Calculated properties

Calculations on SnZrTe4 (space group Cmc2_1) with HSE06 yield a least vertical distance from the electrons' band to the next, near its edge, in HSE06, up to 5 eV of 0.00 eV.